Crystal & Space group & Functional & κ$_{L}$ along the highest-κ direction at room temperature (r2SCAN, BTE) [W/m-K] \\
\hline
ordered Mg$_{0.8}$Cd$_{0.2}$Se & P3m1, No. 156 & r2SCAN+rVV10 & 10.02 \\
ordered CdSe$_{0.75}$S$_{0.25}$ & Pmm2, No. 25 & r2SCAN+rVV10 & 5.99 \\